Simulation summary

cubic O3W / PBE / unit cell volume (4 atoms) 55.80 Å³ / volume per atom 13.95 Å³
Ti2AlN (space group P63/mmc) / PBE / cell volume 106.1 Å³ / number of atoms in the cell 8 / volume per atom 13.26 Å³
hexagonal BaCdTl (space group #194) / r2SCAN / cell volume (Z = 2) 202.2 Å³
cubic GeLiOsV (space group #216) / PET-MAD-S 1.6 (machine-learned potential) / volume of the unit cell 210.1 Å³ / number of atoms in the cell 16 / volume per atom 13.13 Å³
hexagonal Bi2Sc3VZr3 (space group #189) / r2SCAN / cell volume 205.5 Å³ / number of formula units Z 1
1T-NbTe2 (space group #164) / optB88-vdW / volume of the unit cell 85.98 Å³ / number of atoms in the cell 3
trigonal BNb2 (space group #164) / r2SCAN / conventional cell volume 44.16 Å³ / number of atoms in the cell 3
cubic CHf4N3 (space group #221) / PBE / unit cell volume (8 atoms) 94.96 Å³
tetragonal Ba2GeO4 (space group #139) / rigid-ion Morse (force field) / cell volume 204.9 Å³ / number of atoms in the cell 14
GdZnSn2 (space group P4/nmm) / r2SCAN / cell volume 188.6 Å³ / number of atoms in the cell 8
La6As2SbBi3 (space group C2/m) / r2SCAN / unit cell volume (Z = 2) 820.1 Å³
trigonal AlFe2Tb (space group #164) / r2SCAN / unit-cell volume (Z = 6) 404.4 Å³